Calculated properties

We ran DFT (PBEsol) on SrRuHgH6 (R3m) and found that its unit cell volume (hexagonal axes) is 296.8 Å³ and its number of atoms in the cell is 27.
When Co₂Ga₂La (I4/mmm) is calculated with HSE06 hybrid DFT, the unit cell volume is 172.1 Å³ and the number of formula units Z is 2.
We ran DFT (PBE) on CrWB2 (Amm2) and found that its unit cell volume is 75.61 Å³ and its number of formula units Z is 2.
When CdTe₃Zn₂ (Cc) is calculated with r2SCAN+rVV10, the unit cell volume (24 atoms) is 724.3 Å³.
When AlNbPt₂ (P4/mmm) is calculated with HSE06 hybrid DFT, the unit cell volume is 60.27 Å³ and the number of atoms in the cell is 4.
When AlCu (Cmmm) is calculated with DFT (PBEsol), the unit cell volume is 53.68 Å³ and the number of atoms in the cell is 4.
We ran r2SCAN+U+rVV10 on Br₂Fe₂S (Cmcm) and found that its unit cell volume (Z = 4) is 524.2 Å³.
When C₂GaNb (P6₃mc) is calculated with r2SCAN meta-GGA, the unit cell volume (Z = 2) is 107.0 Å³.
We ran r2SCAN-L on B2 CoAl (Pm-3m) and found that its unit cell volume (Z = 1) is 22.64 Å³.
When Lu2PbCl2 (R-3m) is calculated with r2SCAN+rVV10, the unit cell volume (hexagonal axes, 15 atoms) is 406.9 Å³ and the volume per atom is 27.12 Å³.
We ran HSE06 hybrid DFT on Re₂SSe₃ (P1̄) and found that its unit cell volume (12 atoms) is 277.8 Å³.
We ran DFT (PBEsol) on LuTl₆Y (P4/mmm) and found that its unit cell volume is 202.3 Å³ and its number of formula units Z is 1.
When L12 ZrIr3 (Pm-3m) is calculated with MACE-MPA-0 (machine-learned potential), the unit cell volume is 63.52 Å³, the number of formula units Z is 1 and the volume per atom is 15.88 Å³.
When FePZr (Pnma) is calculated with DFT (PBEsol), the unit cell volume (12 atoms) is 162.6 Å³.
We ran r2SCAN-L on Mg3Y3PtAgAl (P-6) and found that its unit cell volume (9 atoms) is 203.8 Å³ and its volume per atom is 22.64 Å³.
We ran r2SCAN+rVV10 on RbAg2VS4 (Ama2) and found that its unit cell volume (Z = 4) is 812.5 Å³ and its volume per atom is 25.39 Å³.
We ran PET-OMat-S (machine-learned potential) on Al₃CuLiNiY₃ (P6̄) and found that its unit cell volume is 175.6 Å³ and its number of formula units Z is 1.
We ran r2SCAN meta-GGA on GeO₈SiSr₄ (Cmmm) and found that its unit cell volume (28 atoms) is 350.7 Å³.
We ran DFT (PBE) on PbCaHf2O6 (P4/mmm) and found that its unit cell volume is 141.7 Å³ and its number of formula units Z is 1.
When 3C-SiC (F-43m) is calculated with r2SCANh, the unit cell volume is 82.24 Å³ and the number of atoms in the cell is 8.
We ran HSE06 hybrid DFT on Ge₂SeTe (R3̄m) and found that its unit cell volume (hexagonal axes, 12 atoms) is 290.8 Å³ and its volume per atom is 24.23 Å³.
When BaO₇Sn₂Zr (C2) is calculated with MACE-MPA-0 (machine-learned potential), the unit cell volume is 371.5 Å³ and the number of atoms in the cell is 22.
When titanium monoaluminide (P6₃/mmc) is calculated with EAM (force field), the unit cell volume is 69.84 Å³ and the number of atoms in the cell is 4.
When ScZr2Al (I-4m2) is calculated with HSE06 hybrid DFT, the unit cell volume (Z = 2) is 169.7 Å³.